First-principles data

Crystal & Symmetry & System & Theory & Remark & Result \\
\hline
Mg3VNi4 & R-3m & -0.8% uniaxial strain along [11-20] & SevenNet-l3i5 (machine-learned potential) & - & total energy per atom referenced to zero strain 0.275 meV atom⁻¹; uniaxial normal stress (compression negative) -0.804 GPa \\
Ti3Cu4 & I4/mmm & +0.5% uniaxial strain along [001] & MACE-MPA-0 (machine-learned potential) & - & total energy per atom referenced to zero strain 0.139 meV atom⁻¹; uniaxial normal stress (compression negative) 0.619 GPa \\
Ag2CdSnSTe3 & Cm & -1% uniaxial strain along [010] & r2SCAN & - & total energy per atom referenced to zero strain 0.405 meV atom⁻¹; uniaxial normal stress (compression negative) -0.412 GPa \\
GaAlBAs3 & P3m1 & -3% biaxial strain in the (0001) plane & r2SCAN & - & total energy per atom referenced to zero strain 21.84 meV atom⁻¹; mean in-plane stress (negative in compression) -6.193 GPa \\
rhombohedral Bi2Te3 & R-3m & -3.6% uniaxial strain along [1-100], other dimensions held & r2SCAN+D3(BJ) & - & total energy per atom referenced to zero strain 10.60 meV atom⁻¹; uniaxial normal stress (compression negative) -2.790 GPa \\
InB4NAs4 & R3m & +2.4% biaxial strain in the (10-10) plane & GFN1-xTB (tight binding) & - & total energy per atom referenced to zero strain 14.26 meV atom⁻¹; mean in-plane stress (negative in compression) 6.693 GPa \\
Y6C3Se2S & C2/m & +0.5% biaxial strain in the (001) plane & r2SCAN & - & total energy per atom referenced to zero strain 0.707 meV atom⁻¹; mean in-plane stress (negative in compression) 1.142 GPa \\
AgSn2 & Fm-3m & -0.8% biaxial strain in the (111) plane & HSE06 & - & total energy per atom referenced to zero strain 0.246 meV atom⁻¹; mean in-plane stress (negative in compression) -0.148 GPa \\
Sc2C & P-3m1 & -2.25% biaxial strain in the (0001) plane, other dimensions held & CHGNet 0.3.0 (machine-learned potential) & - & total energy per atom referenced to zero strain 10.27 meV atom⁻¹; mean in-plane stress (negative in compression) -4.261 GPa \\
CsClF6 & R-3 & +0.8% biaxial strain in the (0001) plane & optB88-vdW & - & total energy per atom referenced to zero strain -0.105 meV atom⁻¹; mean in-plane stress (negative in compression) 0.376 GPa \\
SrBi2O4 & C2/m & +1% uniaxial strain along [001] & r2SCAN+rVV10 & - & total energy per atom referenced to zero strain 0.151 meV atom⁻¹; uniaxial normal stress (compression negative) 0.266 GPa \\
B1 InN & - & +3% uniaxial strain along [110], other dimensions held & r2SCAN+SOC & - & total energy per atom referenced to zero strain 11.50 meV atom⁻¹; uniaxial normal stress (compression negative) 9.388 GPa \\
Al4SiC4 & P6_3mc & +1.5% uniaxial strain along [11-20] & PBEsol & - & total energy per atom referenced to zero strain 2.417 meV atom⁻¹; uniaxial normal stress (compression negative) 4.560 GPa \\
Hf2TaS5Te & P3m1 & +1.6% biaxial strain in the (0001) plane & r2SCAN+D3(BJ) & doubtful & total energy per atom referenced to zero strain 5.411 meV atom⁻¹ \\
Pd2Pt7AuAg & Cm & +1% biaxial strain in the (010) plane & MACE-MPA-0 (machine-learned potential) & - & total energy per atom referenced to zero strain 1.304 meV atom⁻¹; mean in-plane stress (negative in compression) 1.269 GPa \\
InGa5B2P8 & R3m & +0.8% uniaxial strain along [0001] & PBEsol & - & total energy per atom referenced to zero strain 0.636 meV atom⁻¹; uniaxial normal stress (compression negative) 1.540 GPa \\
Al3BAs3Sb & Amm2 & -1% uniaxial strain along [001] & PBEsol & - & total energy per atom referenced to zero strain 0.577 meV atom⁻¹; uniaxial normal stress (compression negative) -0.836 GPa \\
CaMn2P2 & P-3m1 & -0.75% uniaxial strain along [0001] & TPSS & doubtful & total energy per atom referenced to zero strain 0.489 meV atom⁻¹; uniaxial normal stress (compression negative) -1.124 GPa \\
Ca2La4CoNi3 & Cm & +2% biaxial strain in the (001) plane & PET-OMat-S (machine-learned potential) & - & total energy per atom referenced to zero strain 3.717 meV atom⁻¹; mean in-plane stress (negative in compression) 1.074 GPa \\
Mg2Pb3S3Se2 & Imm2 & +1% biaxial strain in the (001) plane & PET-OMAD-S (machine-learned potential) & - & total energy per atom referenced to zero strain 1.459 meV atom⁻¹; mean in-plane stress (negative in compression) 0.930 GPa \\
In4C3 & R-3m & +3% uniaxial strain along [11-20] & PET-MAD-S 1.6 (machine-learned potential) & - & total energy per atom referenced to zero strain 7.193 meV atom⁻¹; uniaxial normal stress (compression negative) 4.464 GPa \\
AgInSe2 & R-3m & +1.5% uniaxial strain along [1-100], other dimensions held & PET-OMAD-S (machine-learned potential) & - & total energy per atom referenced to zero strain 1.559 meV atom⁻¹; uniaxial normal stress (compression negative) 1.509 GPa \\
cubic KTaO3 & - & +1% uniaxial strain along [111] & PET-OMAD-S (machine-learned potential) & - & total energy per atom referenced to zero strain 0.926 meV atom⁻¹; uniaxial normal stress (compression negative) 2.359 GPa \\
AuCuF6 & R-3 & +1.5% shear strain between [0001] and [11-20] & LDA & doubtful: it relaxed to a cell whose proportions differ from the given one's by over 8% & total energy per atom referenced to zero strain 0.289 meV atom⁻¹; shear stress σs 0.517 GPa \\